C4H32N2O20P4Zn (space group P-1)
functional: r2SCAN+rVV10 shifted to the HSE06 gap
refractive index at 589 nm for light polarized at 34° to a: 1.54
principal refractive index at 589 nm (axis inclined 29° to c): 1.54
n (λ = 589 nm, E at 13° to b): 1.58

D019 trititanium aluminide
functional: linear response in PBEsol
electron-phonon interaction constant λ: 0.20

Ti2VSbN (space group Cmcm)
functional: r2SCAN
density of states at the Fermi level with spin-orbit coupling: 0.55 per eV per atom

YCuSi (space group P-6m2)
functional: r2SCAN
(ρλ)_max (worst transport axis): 16.7 ×10⁻¹⁶ Ω m²

Pb2MnTeO6 (space group Fm-3m)
functional: r2SCAN+U
electron effective mass for density of states calculations: 0.48 m_e
NC (300 K): 8.5e+18 cm⁻³
energy separation to the next conduction band of the same spin: 0.18 eV
hole mass: 0.83 m_e
hole density-of-states effective mass: 2.0 m_e
valence band effective density of states Nv at 300 K: 7.3e+19 cm⁻³

BaYAgSe3 (space group Cmcm), La_Ba
functional: HSE06
(+1/0) CTL above the VBM: 2.03 eV
(+1/0) CTL below the CBM: 0.04 eV

C15H11NS (space group Cmc2_1)
functional: r2SCAN+rVV10
compression modulus: 12 GPa

Cs4RbCuO2Se (space group P4/mmm)
functional: HSE06
calculated bandgap energy: 2.07 eV

BaGa2Te2Se2 (space group Cccm)
functional: r2SCAN+rVV10
vibrational free energy at 50 K: 22 meV per atom
vibrational free energy at 100 K: 15 meV per atom
vibrational free energy at 200 K: -11 meV per atom
vibrational free energy at 298 K: -50 meV per atom
vibrational free energy at 600 K: -211 meV per atom
vibrational free energy at 1000 K: -484 meV per atom

TaRu3Co2 (space group P-6m2)
functional: SevenNet-0 (machine-learned potential)
G_Hill: 32.38 GPa
E_Hill: 92.15 GPa
elastic stiffness constant C11: 231.1 GPa
elastic stiffness constant C12: 198.1 GPa
elastic stiffness constant C13: 152.5 GPa
elastic stiffness constant C33: 325.3 GPa

CuGeAsS (space group R3m), CB electrons
functional: r2SCAN + spin-orbit coupling
remark: The undoped crystal's own electrons and holes change the coefficient by 10 μV/K or more up to 10¹⁹ per cm³ at 300 K, up to 10²⁰ at 600 K and up to 10²⁰ at 900 K, and the second set's often at heavier doping and lower temperature too. Those values hang on the overlap, and on giving electrons and holes the same relaxation time. r2SCAN can close a real gap. HSE06 gives these bands a gap of 0.40 eV
thermoelectric power at 900 K and a carrier density of 1e+18 cm⁻³: -82 μV/K
thermoelectric power at 900 K and a carrier density of 1e+19 cm⁻³: -85 μV/K
thermoelectric power at 900 K and a carrier density of 1e+20 cm⁻³: -112 μV/K
thermoelectric power at 900 K and a carrier density of 1e+21 cm⁻³: -81 μV/K

LuScCF2 (space group C2/m)
functional: HSE06+D3(BJ)
compression modulus: 68 GPa

V5Ga2Si (space group I4/mcm)
functional: r2SCAN
Si 3p orbital occupancy per atom: 3.1
normalized first moment of the occupied Si 3p projected density of states about EF: -3.57 eV

RaCo2N2 (space group I4/mcm)
functional: r2SCAN
highest spin moment in any atom-centred sphere: 0.70 μ_B

Heusler Ni2FeSn
functional: r2SCAN
highest magnetic moment on any atom: 3.13 μ_B
magnetization: 0.00 T
absolute value of the spin polarization at EF: 0.00 %
E(lowest non-FM order) − E(FM): -6 meV per magnetic atom

BaCu2ZrS4 (space group I222)
functional: r2SCAN
longitudinal e_max: 0.08 C m⁻²
absolute value of the hydrostatic piezoelectric charge coefficient: 0.0 pC/N
largest squared thickness coupling factor: 0.2 %
largest thin-film piezoelectric coefficient e31,f: 0.43 C m⁻²
energy harvesting figure of merit in the optimum orientation: 1.5 GPa

altaite (lead telluride)
functional: r2SCAN+rVV10 and r2SCAN
Fröhlich polaron constant α of conduction electrons: 0.470
electron polaron binding energy: 7.0 meV
electron-polaron mass m_pol: 0.16 m_e
Fröhlich electron-phonon coupling parameter for holes: 0.430
polaron binding energy Ep (holes): 6.4 meV
hole polaron effective mass: 0.12 m_e

zinc-blende GaAs (space group F-43m), Ga on As's site next to O on As's site
functional: HSE06
remark: at or just beyond a band edge in HSE06
(+2/+1) CTL above the VBM: -0.09 eV
(+2/+1) CTL below the CBM: 1.44 eV

Co2As2O5 (space group C2/c), double counting: following, bands: pbesol, kelvin: 600
functional: PBEsol+DMFT at 600 K, paramagnetic
paramagnetic DFT+DMFT gap: 3.2 eV
largest persistent on-site moment along one axis in the paramagnetic DMFT solution: 2.88 μ_B
largest instantaneous local magnetic moment along one axis from DMFT: 2.91 μ_B

RbNaMgO2 (space group C2/c)
functional: r2SCAN
calculated minimum direct band gap: 3.45 eV

BaTeS3 (space group Pnma), v_Te
functional: r2SCAN+rVV10 with HSE06 band edges
spectral width of the emission at T = 300 K (h⁺ capture, initial q = -4): 0.33 eV

TiSb2Rh9 (space group P-3m1), at the lattice parameters of TiV2Rh9
functional: r2SCAN
minimum optical phonon frequency ω_min at the Γ point (imaginary modes negative): 96.01 cm^-1

Zr4VN4 (space group I4/m)
functional: r2SCAN
stiffness coefficient c11: 362 GPa
stiffness coefficient c12: 130 GPa
stiffness coefficient c13: 83.6 GPa
stiffness coefficient c33: 470 GPa
stiffness coefficient c44: 118 GPa
stiffness coefficient c66: 134 GPa

YWB4 (space group Pbam), (211) surface
functional: r2SCAN+rVV10
remark: about 0.6 eV less on a face of like energy
surface semilocal EA: 4.07 eV